{"compound": "Sc6Pt4AlGa", "space_group": "C2/m", "method": "optB88-vdW", "remark": "doubtful: it includes the strain energy of another functional's geometry", "energy of mixing from Sc3Pt2Al and Sc3Pt2Ga in the Immm structure [meV/atom]": 0.762}